Computed values

formula & theory & remark & threshold voltage shift [V] & added stack thickness Δt [Å] & (E − E$_{crystalline}$ oxide) per cation [eV] \\
\hline
amorphous SiO$_{2}$/predominantly crystalline HfO$_{2}$ with an oxide layer of 75% beryllium and 25% calcium & r²SCAN & a learned potential made the glass & -0.222 & 1.351 & 0.127 \\
amorphous SiO$_{2}$/largely crystalline HfO$_{2}$ with a layer of Al-Ti oxide containing 50% Al and 50% Ti at a coverage of 3.6×10¹⁴ cations/cm² & r²SCAN & a learned potential made the glass; this method failed its lab check & 0.027 & 1.157 & 0.302 \\